Computed values

- LaNi4Zn [P-6m2, hexagonal]: r2SCAN small-sphere absorption in water over the 400–700 nm range 17 μm²/μm³, small-sphere absorption in water over the 700–1350 nm range 4.1 μm²/μm³